PBEsol gives Fe14CoPt (space group I4/mmm) a formation energy per atom of 0.0 eV atom⁻¹.
r2SCAN+rVV10 with HSE06 band edges gives orthorhombic SrSnO₃ (001) deposited on tetragonal CuGaSe₂ (110) a valence band offset of the film with respect to the substrate of -2.92 eV and a conduction band offset of the film with respect to the substrate of -0.709 eV.
r2SCAN gives orthorhombic Sc₂Pt₃Cu₃ (space group Pmmm, no. 47) a mean Bader basin volume V_Bader of Sc of 9.4 Å3, a mean Bader basin volume V_Bader of Pt of 20.3 Å3 and a mean Bader basin volume V_Bader of Cu of 13.1 Å3.
r2SCAN+D3(BJ) predicts that a bromine atom occupying a chlorine lattice site (site 2 of 2) in monoclinic Ti₂HgCl₄ (space group C2/m, no. 12) (Br doping level: 6.25%) (remark: doubtful: the cells may differ in a second way, such as a distortion that only some of them made, so their differences needn't come from the stated change) has a b of 3.223 Å.
r2SCAN+SOC gives conduction-band electrons in orthorhombic HgCd₂S₃ (space group Cmc2₁, no. 36) a Seebeck coefficient S at T = 900 K and doping concentration 1e+18 cm⁻³ of -378 μV/K, a Seebeck coefficient S at T = 900 K and doping concentration 1e+19 cm⁻³ of -194 μV/K and a Seebeck coefficient S at T = 900 K and doping concentration 1e+20 cm⁻³ of -70 μV/K.
r2SCAN with HSE06 band edges predicts that Cr on Ga2AsP(110) (remark: this method failed a lab check: a barrier's change between two contacts on one III–V crystal; this method failed a lab check: a barrier's change between two nitrides or other such compounds on Si or Ge) has a ΦBn of 0.79 eV and a ΦBp of 1.02 eV.
r2SCAN predicts that cubic Sc₆Ag₂CO (space group Fm3̄m, no. 225) has an average net Bader charge per Sc atom of 1.49 e, an average net Bader charge per Ag atom of -2.50 e, an average net Bader charge per C atom of -2.39 e and an average net Bader charge per O atom of -1.58 e.
r2SCAN+rVV10 predicts that Bi3AsTe3 (space group P21/m) has a formation energy per atom of -0.1 eV atom⁻¹.
PBEsol predicts that body-centered cubic vanadium metal has an electron-phonon resistivity at 300 K of 24 μΩ-cm. Measurements on V (Im-3m) find a resistivity of 20 μΩ cm (bcc, 298 K).
r2SCAN gives a (001) slab of monoclinic Rh₇In₃ (space group P2₁/m, no. 11) a surface energy γ of 1.7 J m⁻².
r2SCAN predicts that orthorhombic Y₃RhPt₂Ga₂Sn (space group Amm2, no. 38) has a Sn-5p N(EF) per eV per Sn atom of 0.54.
r2SCAN with HSE06 band edges gives a silicon atom occupying a nitrogen lattice site in monoclinic yttrium cyanamide (Y₂(CN₂)₃) (space group C2/m, no. 12) (Wyckoff position 4i (0.31, 0, 0.67)) (remark: further charges may be stable) a (+2/+3) charge transition level above the VBM of 1.62 eV, a (+2/+3) charge transition level below the CBM of 1.95 eV, a (+1/+2) charge transition level above the VBM of 1.82 eV, a (+1/+2) charge transition level below the CBM of 1.75 eV, a (−1/+1) charge transition level above the VBM of 2.12 eV and a (−1/+1) charge transition level below the CBM of 1.45 eV.
r2SCAN gives monoclinic Ba₆Pt₂N (space group P2₁/c, no. 14) a theoretical energy band gap of 0.0 eV.
r2SCAN predicts that rhombohedral NiTa₈C₄S₈ (space group R3̄m, no. 166) has a fractional change in magnetic moment per fractional change in volume of 0.19 and a bulk modulus of 102 GPa.
r2SCAN predicts that the 193Ir Mössbauer spectrum of CoIr (space group Cm) has a mean isomer shift δ with respect to metallic iridium of 0.60 mm/s.
r2SCAN+rVV10 gives orthorhombic CsTl₂Br₄ (space group Cmcm, no. 63) a V/N of 36 Å3/atom.
r2SCAN predicts that Ba2Pt3AuIn4 (space group P-4m2) has a density of electronic states at εF of 0.49 per eV per atom.
PBEsol predicts that tetragonal AgLiCdSiS₄ (space group I4̄, no. 82) has a strong-absorption edge at α = 10 × 10⁴ cm⁻¹ of 3.023 eV, a reflectivity at 589 nm of 22.16 %, a refractive index at a wavelength of 589 nm of 2.777, an absorption index k at 589 nm of 0.061, a refractive index at a wavelength of 193 nm of 2.370 and an absorption index k at 193 nm of 1.646.
r2SCAN+rVV10 predicts that Sn₂₂.₆Ga₁₁.₅Zn₁.₈O₆₄.₂ glass (remark: a learned potential made the glass) has a vibrational specific heat (harmonic, T = 500 K) of 0.480 kJ/(kg K) and a vibrational specific heat (harmonic, T = 600 K) of 0.496 kJ/(kg K).
LDA predicts that tetragonal CdSiN₂ (space group I4̄2d, no. 122) (remark: doubtful: it includes the strain energy of another functional's geometry) has a formation energy per atom of -0.9 eV atom⁻¹.
r2SCAN+rVV10 predicts that trigonal RbZnRuCl₆ (space group P312, no. 149) has an effective density of states in the valence band at 300 K of 6.1e+20 cm^-3, a splitting between the top valence band and the next same-spin band of 0.00 eV and an energy offset to the valence-band maximum of the other spin channel of 0.33 eV.
rev-vdW-DF2 predicts that zinc metasilicate ilmenite has a theoretical minimum direct energy gap of 4.016 eV.
PBEsol predicts that tetragonal Ca₂ZnSnN (space group P4/mmm, no. 123) has a formation energy per atom of -0.6 eV atom⁻¹.
HSE06 predicts that rhombohedral AgMg₂PuO₆ (space group R3, no. 146) has a theoretical energy band gap of 1.8 eV.
optB88-vdW gives tetragonal K₅NaO₂Po (space group P4/mmm, no. 123) (remark: doubtful) a harmonic average of the effective mass of holes over crystal directions of 2.436 m_0.
r2SCAN gives BaSrZn2Sn2 (space group P-3m1) a V/N of 30 Å3/atom.
PBEsol gives Bi2SSe2 (space group C2/m) a harmonic average of the effective mass of holes over crystal directions of 0.404 m_0.
r2SCAN predicts that a (001) slab of tetragonal PuPt₂In₇ (space group I4/mmm, no. 139) (2 In termination above Pt) has an E_vac − EF of 3.7 eV.
r2SCAN gives monoclinic La₃GaC (space group C2/m, no. 12) a V/N of 27 Å3/atom.
TASK gives trigonal LaHfBiO₆ (space group P312, no. 149) a me* of 0.84 m_0.
r2SCAN predicts that the (10-11) surface of ScAs (space group P63/mmc) has an E_vac − EF of 3.2 eV.
r2SCAN gives tetragonal Zr₂In₃ (space group P4/m, no. 83) a Zr 4d orbital occupancy per atom of 3.2, an occupied Zr 4d band center relative to the Fermi level of -1.65 eV, an In 5s orbital occupancy per atom of 1.1, an occupied In 5s band center relative to the Fermi level of -5.95 eV, an In 5p orbital occupancy per atom of 2.1 and an occupied In 5p band center relative to the Fermi level of -3.03 eV.